{"formula": "scheelite-type praseodymium arsenate", "xc": "DFT-r2SCAN", "unit cell volume [Å³]": 311.5, "number of atoms in the cell": 24}